Computed values

According to r2SCAN, FeCoMn<sub>2</sub> (Fm-3m, #225) (remark: another spin order may be lower) has a magnetic moment per formula unit of 9.52 μB.

According to r2SCAN, RbSrPd<sub>4</sub>Tl<sub>2</sub> (P2/m, #10) has a magnetic moment of 0.00 μB per formula unit.

At the LDA level, Sn<sub>2</sub>NbS<sub>2</sub> (R3m, #160) shows a total spin moment of 0.00 μB per formula unit.

At the r²SCAN+rVV10 level, Sn<sub>3</sub>O<sub>4</sub>F<sub>4</sub> (Pbcn, #60) shows a net moment per formula unit of 0.00 μB.

At the r2SCAN level, KSO<sub>2</sub>Cl (P2<sub>1</sub>, #4) shows a total magnetic moment of 0.00 μB/formula unit.

According to r2SCAN, BaMnOF<sub>4</sub> (Fdd2, #43) (remark: another spin order may be lower) has a magnetic moment of 3.00 μB/formula unit.

At the r²SCAN+rVV10 level, YCuNiS<sub>4</sub> (P2<sub>1</sub>/m, #11) (remark: the magnetic order is undecided) shows a total magnetic moment per formula unit of 0.00 μB.

At the r2SCAN level, Y<sub>2</sub>O<sub>2</sub>S (Amm2, #38) shows a M<sub>tot</sub> of 0.00 μB per formula unit.

According to r2SCAN, Mg<sub>4</sub>TaN<sub>4</sub> (C2, #5) has a net magnetisation per formula unit of 0.00 Bohr magnetons.

According to r²SCAN+U, YTi<sub>7</sub>Si<sub>8</sub>O<sub>28</sub> (P1, #1) has a net moment of 3.00 μB/formula unit.

At the r²SCAN+rVV10 level, In<sub>4</sub>PbBi<sub>3</sub> (I4/mcm, #140) shows a net magnetic moment of 0.00 μB/formula unit.

At the r2SCAN level, Ca<sub>3</sub>CdCrO<sub>6</sub> (R-3c, #167) shows a magnetic moment of 0.00 μB per formula unit.

According to r2SCAN, NaMnF4 (P21/c) has a total magnetic moment of 0.00 μB/formula unit.

At the r²SCAN+rVV10 level, Sc2TiO5 (Cmc21) shows a total spin moment per formula unit of 0.00 μB.

At the r²SCAN+D3(BJ)+SOC level, VWSe<sub>3</sub>Te (P3m1, #156) (remark: another spin order may be lower) shows a magnetic moment of 0.98 μB per formula unit.

According to r2SCAN, Sr<sub>3</sub>RhO<sub>6</sub> (R-3c, #167) has a magnetic moment of 0.00 μB/formula unit.